Calculated properties

Ca1 Cu1 N1 (P42/mmc, tetragonal), N vacancy defect, in the growth that favours it most | r2SCAN with HSE06 band edges | formation energy (EF = Eg/2): 1.32 eV
Au1 Co1 Ir2 La6 (R3, rhombohedral) | r2SCAN | calculated band gap with SOC: 0.00 eV
Cs3 Ho2 Sc1 Te6 (C2/m, monoclinic) | r2SCAN+rVV10 (remark: 4f levels left out) | energy above the hull (EAH): 5 meV per atom | density: 5.70 g/cm³ | formation enthalpy with spin-orbit coupling: -1.579 eV atom⁻¹
Fe3 Pd13 (Amm2, orthorhombic) | r2SCAN | resistivity–mean free path product along the worst axis: 13.8 ×10⁻¹⁶ Ω m² | charge-current spin polarization Pj: 51 %
NiRh2B2 (C2/c) | r2SCAN | resistivity–mean free path product along the worst axis: 16.8 ×10⁻¹⁶ Ω m²
Ac1 Cu1 La1 Se4 (P21/m, monoclinic) | r2SCAN+rVV10 | electron occupation of the 5f subshell per actinium atom: 0.4 | occupied Ac 5f band centre relative to EF: -2.77 eV | electron occupation of the 4p subshell per selenium atom: 4.6 | occupied Se 4p band centre relative to EF: -3.25 eV
As1 Au1 K1 Rb1 (Ama2, orthorhombic) | MACE-MPA-0 (machine-learned potential) | E_f: -0.50 eV atom⁻¹
Ir2 Mo1 Ti3 (Cmmm, orthorhombic) | HSE06 | DOS near EF (about ±0.2 eV): 0.191 states/eV per atom
Sr2ZnO3 (Pnma) | r2SCAN | position of the strongest Raman peak: 530 cm⁻¹ | strongest Raman peak area as % of total spectral area: 11 | scattering efficiency per unit path length and solid angle of the strongest Raman peak: 14 ×10⁻⁹ per cm per sr | Raman efficiency (total): 130 ×10⁻⁹ per cm per sr | directionally averaged high-frequency permittivity: 3.77
Ba2 S1 Si1 (Cmcm, orthorhombic) | r2SCAN+rVV10 | interband ε2 at 0.5 eV: 2.7 | interband ε2 at 0.75 eV: 6.6 | interband ε2 at 1 eV: 8.4 | interband ε2 at 1.25 eV: 4.2 | interband ε2 at 1.5 eV: 4.7 | interband ε2 at 2 eV: 4.4
K1 Lu1 Po2 (R-3m, rhombohedral) | r2SCAN+rVV10 shifted to the HSE06 gap | calculated absorption edge offset above Eg: 0.53 eV | threshold energy for direct absorption of 10 per micrometer: 2.58 eV | direct absorption coefficient at 589 nm: 0.00 per μm | ideal PCE at 0.5 μm absorber thickness (direct transitions only): 12.8 %
Hg2NiTeO6 (R-3) | r2SCAN+U | calculated band gap Eg: 0.83 eV
2H-moly disulfide (P63/mmc, hexagonal), complex of a S vacancy defect and a F atom occupying a S lattice site | HSE06 | pair binding energy for EF at midgap (positive if bound): 0.30 eV | pair binding energy for EF at the CBM (positive if bound): 0.07 eV | pair binding energy for neutral pair from neutral constituents (positive if bound): 0.30 eV
GdScO3 (gadolinium scandium oxide) (Pnma, orthorhombic) | r2SCAN | averaged Gd self-IFC: 210 N/m | averaged Sc self-IFC: 272 N/m | averaged O self-IFC: 169 N/m
Au1 Se3 Sr1 Y1 (C2/m, monoclinic) | r2SCAN+rVV10 | energy above the hull (EAH): 85 meV per atom | crystal binding energy relative to isolated atoms: 4.69 eV atom⁻¹ | density: 6.61 g/cm³ | formation enthalpy with spin-orbit coupling: -1.650 eV atom⁻¹
NbP (niobium monophosphide) (I41md, tetragonal), free carriers (electrons) | HSE06 with spin–orbit coupling | peak relaxation-time-normalized power factor at 300 K: 22 ×10¹⁰ W/(m K² s) | peak relaxation-time-normalized power factor at 600 K: 61 ×10¹⁰ W/(m K² s) | peak relaxation-time-normalized power factor at 900 K: 85 ×10¹⁰ W/(m K² s)